DFT results

According to r2SCAN with HSE06 band edges, the S$_\text{F}$ defect in cuspidine (Ca$_{4}$Si$_{2}$O$_{7}$F$_{2}$) (4e site at (0.43, 0.51, 0.6), most favorable growth conditions for the defect) has an E$_{f}$(q = 0, E$_{F}$ = E$_{VBM}$) of 2.97 eV and an E$_{f}$(q = -1, E$_{F}$ = E$_{VBM}$) of 5.22 eV.
At the r2SCAN+rVV10 with HSE06 band edges level, the Mg$_\text{Ga}$ defect in AgGa$_{2}$AsSe$_{2}$ (I$\bar{4}$m2) (growth conditions giving the lowest defect formation energy) (remark: further charges may be stable) shows an E$_{f}$(q = -1, E$_{F}$ = E$_{VBM}$) of 1.41 eV.
According to r2SCAN with HSE06 band edges, the F$_\text{O}$ defect in NaCa$_{2}$Si$_{3}$O$_{8}$(OH) (P$\bar{1}$) (2i, frac. coords. 0.37 0.71 0.35, growth conditions minimizing the defect's E$_{form}$) has an E$_{f}$(q = +1, E$_{F}$ = E$_{VBM}$) of -2.07 eV, an E$_{f}$(q = 0, E$_{F}$ = E$_{VBM}$) of 3.81 eV and an E$_{f}$(q = -1, E$_{F}$ = E$_{VBM}$) of 8.48 eV.
At the r2SCAN with HSE06 band edges level, the O$_\text{i}$ defect in SbP$_{5}$O$_{14}$ (Pnma) (growth conditions giving the lowest defect formation energy) shows an E$_{f}$(q = +2, E$_{F}$ = E$_{VBM}$) of 0.53 eV, an E$_{f}$(q = +1, E$_{F}$ = E$_{VBM}$) of 2.26 eV, an E$_{f}$(q = 0, E$_{F}$ = E$_{VBM}$) of 3.28 eV, an E$_{f}$(q = -1, E$_{F}$ = E$_{VBM}$) of 5.22 eV and an E$_{f}$(q = -2, E$_{F}$ = E$_{VBM}$) of 6.36 eV.